crystal & space group & case & theory & remark & threshold energy hν for an absorption coefficient of 1 per micron [eV] \\
\hline
MoTe2 & R3m & gap: HSE06, wavelength: 2000, thickness: 500 & r2SCAN with independent particles and HSE06's gap, where absorption reaches 1 per μm & by direct transitions alone, 0.74 eV above the indirect gap & 1.66 \\